Computed values

Ca₂EuMg₂ (P4₂/mnm, no. 136) by PBE -> unit-cell volume (20 atoms) 695.6 Å³, volume per atom 34.78 Å³
Ga4P3Sb (Amm2) by PBE -> unit-cell volume 368.2 Å³, number of formula units Z 2, volume per atom 23.01 Å³
TiFe (Pm-3m) by LDA -> unit-cell volume (Z = 1) 24.08 Å³, volume per atom 12.04 Å³
Ba₃I₅Cl (Amm2, no. 38) by r2SCAN+rVV10 -> unit-cell volume (18 atoms) 719.8 Å³
GaTi₈N₄ (I4/m, no. 87) by LDA -> unit-cell volume (Z = 2) 310.4 Å³, volume per atom 11.94 Å³
Ba₅Sb₂Te₄F₈ (Fmm2, no. 42) by rev-vdW-DF2 -> unit-cell volume 1952 Å³, number of atoms in the cell 76
Ba₂SbNbTe₆ (P-3m1, no. 164) by PBEsol -> unit-cell volume 334.7 Å³, number of formula units Z 1
Mo₂Ru₃Cu₂Rh (Amm2, no. 38) by PBEsol -> unit-cell volume 214.0 Å³, number of formula units Z 2
NaGaC (P4/nmm) by r²SCAN -> unit-cell volume 82.38 Å³, number of atoms in the cell 6
GaAl₄P₂As₃ (R3m, no. 160) by r²SCAN -> unit-cell volume (hexagonal axes) 655.6 Å³, number of formula units Z 3, volume per atom 21.85 Å³
Sc₂SnC (P6₃/mmc, no. 194) by r²SCAN -> unit-cell volume (8 atoms) 145.9 Å³, volume per atom 18.24 Å³
Sc₂GeTe (P6₃/mmc, no. 194) by r2SCAN+SOC -> unit-cell volume 187.2 Å³, number of atoms in the cell 8